Calculations on cubic ScLa3O (Pm-3m, cubic) with PBEsol yield a volume of the conventional unit cell of 128.1 Å³ and a number of atoms in the cell of 5. With PET-OMAD-S (machine-learned potential), we obtain for monoclinic Au2Ca5 (C2/c, monoclinic) a volume of the conventional unit cell of 853.4 Å³ and a number of formula units Z of 4. With PBEsol, we obtain for hexagonal GaLi2BC2 (P-6m2, hexagonal) a volume of the conventional unit cell (6 atoms) of 60.71 Å³. With r2SCANh, we obtain for triclinic Ti5Cr4GeO18 (P1, triclinic) a volume of the conventional unit cell (Z = 1) of 282.0 Å³. With PBE+D3, we obtain for rhombohedral Bi2AlIn (R3m, rhombohedral) a volume of the conventional unit cell (hexagonal axes) of 432.0 Å³ and a number of formula units Z of 3. Calculations on GaAlPAs (Pmm2) with HSE06 yield a volume of the conventional unit cell of 86.45 Å³, a number of atoms in the cell of 4 and a volume per atom of 21.61 Å³. With r2SCAN, we obtain for orthorhombic Mo6WV (Cmmm, orthorhombic) a volume of the conventional unit cell (16 atoms) of 245.9 Å³. Calculations on trigonal Zr2S2SeTe (P3m1, trigonal) with LDA yield a volume of the conventional unit cell of 140.0 Å³ and a number of formula units Z of 1. With PBE, we obtain for NaPSeTe (P3m1) a volume of the conventional unit cell (Z = 1) of 129.3 Å³. With PBEsol, we obtain for orthorhombic SnSi3 (Fmm2, orthorhombic) a volume of the conventional unit cell of 392.6 Å³ and a number of atoms in the cell of 16. Calculations on rhombohedral Sc4SrBa2O9 (R-3m, rhombohedral) with TM yield a volume of the conventional unit cell (hexagonal axes) of 686.3 Å³ and a number of formula units Z of 3. Calculations on Ba4O3 (P-43m) with AM05 yield a volume of the conventional unit cell (Z = 1) of 214.6 Å³.